Simulation summary

- AgNi₄ [C2/m]: DFT-HSE06 cell volume V 127.6 Å³, number of formula units Z 2, volume per atom 12.76 Å³